Fe$_6$Co$_2$NiSi$_3$ in #44; HSE12 (remark: another spin order may be lower); net magnetic moment: 20.00 μB/formula unit
Na$_2$PtH$_6$ in #225; HSE06; magnetic moment: 0.00 μB per formula unit
CdGa2SnN4 in I-42m; r²SCAN; total magnetic moment per formula unit: 0.00 μB
Ca$_3$La$_2$Ge$_3$O$_{12}$ in #230; r²SCAN; net moment per formula unit: 0.00 μB